Q: What does HSE06 give for C18H30F2O2P2 (P-1)?
A: The theoretical least direct gap is 4.00 eV and the theoretical band gap with spin-orbit coupling is 3.98 eV.

Q: What does r2SCAN give for CuMo2Pd8 (C2/m) (remark: metallic, and in good metals electrons carry most of the heat)?
A: The bulk over shear modulus is 2.65, the longitudinal sound speed is 5.12 km/s, the transverse sound speed is 2.57 km/s, the mean sound speed is 2.88 km/s, the Debye temperature is 350 K and the minimum lattice thermal conductivity is 0.95 W/(m K).

Task: estimate the HSE06 result for S_{P} in zinc-blende InP.
Answer: net spin moment (charge +1) 0 μB

Task: estimate the r2SCAN result for Ti5Mn24 (I-43m).
Answer: mean Bader basin volume (Ti) 11.3 Å³ and mean Bader basin volume (Mn) 14.8 Å³

Task: estimate the HSE06 result for CsKIn2Pb2 (P4mm) (+1.12% shear strain between [100] and [001]).
Answer: lowest optical phonon at the zone centre (negative if imaginary) 22.13 cm⁻¹

Task: estimate the r²SCAN with spin–orbit coupling result for α-Bi2Mg3 (remark: The undoped crystal's own electrons and holes change the coefficient by 10 μV/K or more up to 10²⁰ per cm³ at 300 K, up to 10²⁰ at 600 K and up to 10²⁰ at 900 K, and the second set's often at heavier doping and lower temperature too. Those values, of which some even have their sign reversed, hang on the overlap, and on giving electrons and holes the same relaxation time. r2SCAN can close a real gap. HSE06 gives these bands no gap).
Answer: undoped carriers of each sign (300 K) 6e+19 per cm³, undoped carriers of each sign (600 K) 8.6e+19 per cm³ and undoped carriers of each sign (900 K) 1.3e+20 per cm³

Task: estimate the r²SCAN+rVV10 result for AlSb(110) covered by Ba3SiO5(112).
Answer: work of separation 0.79 J/m², shortest distance across 1.75 Å and interface dipole -2.22 eV

Task: estimate the r²SCAN+rVV10 result for ZnTe(110) covered by hexagonal BN(0001).
Answer: work of separation 0.218 J/m², shortest distance across 3.63 Å and interface dipole -0.156 eV

Q: What does r2SCAN give for ThZn4 (I4/mmm)?
A: The mean Bader charge (Th) is 1.71 e and the mean Bader charge (Zn) is -0.43 e.

Q: What does r2SCAN give for IrLaO6Sr2 (C2/m)?
A: The energy above hull is 41 meV/atom, the cohesive energy is 5.67 eV/atom, the density is 6.74 g/cm³ and the formation energy with spin-orbit coupling is -2.517 eV/atom.

Task: estimate the r²SCAN with HSE06 band edges result for N_{O} in BaN8OSi6 (Imm2).
Answer: transition level above valence band (0/-1) 1.60 eV and transition level below conduction band (0/-1) 4.02 eV

Q: What does r2SCAN give for K2PdS2 (Immm) (at 600 K)?
A: The cubic forces at classical thermal displacements percent of harmonic is 30, the four phonon percent of heat carrying phonons scattering is 22 and the tunnelling percent of conductivity is 9.

Task: estimate the r²SCAN+rVV10 result for GeSbZr (P4/nmm).
Answer: net magnetic moment 0.0 μB per atom

Task: estimate the r2SCAN result for La3Sc2Sn3 (P63/mcm).
Answer: states at the Fermi level per eV per atom of its element (La 5d) 0.57, states at the Fermi level per eV per atom of its element (La 4f) 0.047, states at the Fermi level per eV per atom of its element (Sc 3d) 1.04, states at the Fermi level per eV per atom of its element (Sn 5s) 0.005 and states at the Fermi level per eV per atom of its element (Sn 5p) 0.089

Task: estimate the PET-OMat-S (machine-learned potential) result for GeHfY (P4/nmm).
Answer: volume 23 Å³ per atom

Task: estimate the r2SCAN result for CaHfO6Y2 (R3).
Answer: quadrupole coupling size (Hf) 636 MHz and highest NQR line (Hf) 136 MHz

Q: What does r2SCAN give for a (010)-oriented 2-MnP4 surface (outermost layer P, subsurface P and Mn)?
A: The outer atoms move out from slab middle (P) is -0.07 Å.

Task: estimate the MS-PBEl result for Cs2MoI3Br3 (P3m1) (1 + 1 superlattice) (remark: doubtful: it includes the strain energy of another functional's geometry).
Answer: formation energy -1.0 eV per atom

Q: What does derived from HSE06, and from the Bethe-Salpeter equation (on r²SCAN's bands, from G0W0's gap), with any spin-orbit correction give for BaScInWO6 (F-43m)?
A: The photon energy of the first bright exciton, with its try's spin-orbit shift is 2.17 eV.

Task: estimate the r²SCAN with HSE06 band edges result for N_{i} in BN3Sr3 (P4/mmm) (growth conditions giving the lowest defect formation energy).
Answer: formation energy with Fermi level in mid gap 1.36 eV

Task: estimate the PBEsol result for Au2La3Ni2 (C2/m).
Answer: theoretical band gap 0.0 eV

Task: estimate the r²SCAN+rVV10 result for PtC10N2H10Cl4 (C2/m).
Answer: energy above hull 188 meV/atom, cohesive energy 4.73 eV/atom, density 2.69 g/cm³ and formation energy with spin-orbit coupling -0.228 eV/atom

Task: estimate the r²SCAN shifted to the HSE06 gap with spin–orbit coupling result for BiBr4Rb (C2/c).
Answer: refractive index at long wavelengths 2.03, electronic permittivity 4.12, refractive index at 589 nm 2.18, birefringence at long wavelengths 0.048, birefringence at 589 nm 0.047 and Abbe number 7.4

Q: What does HSE06 give for Mo4Nb2W3 (P-3m1) (under biaxial strain of +1% in the (0001) plane, other dimensions fixed)?
A: The density of states within about 0.2 eV of the Fermi level is 0.312 states/eV per atom, the energy relative to the unstrained cell is 6.186 meV/atom and the mean in-plane stress, positive in tension is 6.084 GPa.